First-principles data

crystal  space group  method  result
Y3Sc3AsS5  Cm  r²SCAN  cell volume V (24 atoms) 479.8 Å³
PbSnS2  Pmc21  rev-vdW-DF2  unit cell volume (8 atoms) 214.7 Å³
HFeSe2  Pnma  SevenNet-0 (machine-learned potential)  unit cell volume (16 atoms) 249.6 Å³
CoPtCu2  Pmmm  PBEsol  unit cell volume (4 atoms) 48.90 Å³; volume per atom 12.22 Å³
HfAsH  P63/mmc  PBE  volume of the conventional unit cell 82.68 Å³; number of atoms in the cell 6
Lu3AlO  Pm-3m  MACE-MPA-0 (machine-learned potential)  unit cell volume (Z = 1) 101.7 Å³
Ni2ZrSi  Fm-3m  PBE  volume of the conventional unit cell (16 atoms) 218.9 Å³
Au2PdInSb  P3m1  PBEsol  unit cell volume (Z = 1) 105.8 Å³
SnSi2Ge3  Imm2  r2SCAN+rVV10  volume of the conventional unit cell (12 atoms) 280.9 Å³; volume per atom 23.41 Å³
Ir3Sn2Pb  R32  LDA  conventional cell volume (hexagonal axes) 698.5 Å³; number of atoms in the cell 36
HfAlSe  P4/nmm  r²SCAN  volume of the unit cell 116.0 Å³; number of atoms in the cell 6
Y2Hf2N3  C2/m  r²SCAN  cell volume V (14 atoms) 212.0 Å³; volume per atom 15.14 Å³
UHg2  P6/mmm  r²SCAN  unit cell volume (3 atoms) 69.32 Å³
rock-salt ZrN  Fm-3m  r²SCAN  cell volume V 96.48 Å³; number of atoms in the cell 8
MnZnO2  Pmc21  PBE  cell volume 104.1 Å³; number of atoms in the cell 8
Heusler Pd2HfIn  -  optB86b-vdW  unit-cell volume 279.7 Å³; number of formula units Z 4
ScTaZnAs  Pmmn  PET-OMAD-S (machine-learned potential)  cell volume 145.3 Å³; number of atoms in the cell 8; volume per atom 18.16 Å³
PbAl2ZrO6  Amm2  r²SCAN  cell volume V (20 atoms) 225.0 Å³
Fe5Al4Si  P4/mmm  r²SCAN  volume of the unit cell (10 atoms) 120.4 Å³
NaP  P212121  r2SCAN+rVV10  unit-cell volume 331.7 Å³; number of atoms in the cell 16
KCuH2  C2/c  r²SCAN  unit cell volume (Z = 4) 252.6 Å³
LaPd2PtGe  I4mm  r²SCAN  unit-cell volume 193.0 Å³; number of atoms in the cell 10
BaCa2Cu2In2  R-3m  optPBE-vdW  conventional cell volume (hexagonal axes) 622.0 Å³; number of atoms in the cell 21
Pb2La2ZnW2O12  R-3  r²SCAN  volume of the conventional unit cell (hexagonal axes) 749.1 Å³; number of atoms in the cell 57; volume per atom 13.14 Å³
Li2TlBiO4  I-42m  HISS+SOC  unit cell volume 207.2 Å³; number of formula units Z 2
WPd2In  P4/mmm  LDA  cell volume V (Z = 1) 62.07 Å³
Zr2Se  P63/mmc  HSE06  unit-cell volume (6 atoms) 129.6 Å³; volume per atom 21.60 Å³
WRh2  I41/amd  PBEsol  unit cell volume (24 atoms) 338.6 Å³
Li3RaAs2  C2/m  r²SCAN  unit-cell volume 536.4 Å³; number of formula units Z 4
MnFe2Ir  P4/mmm  r²SCAN  volume of the conventional unit cell 51.40 Å³; number of atoms in the cell 4; volume per atom 12.85 Å³
19H-SiC  P3m1  Tersoff (force field)  unit cell volume 383.2 Å³; number of formula units Z 19
tetragonal scheelite BiVO4  I41/a  PBEsol  volume of the unit cell 302.0 Å³; number of atoms in the cell 24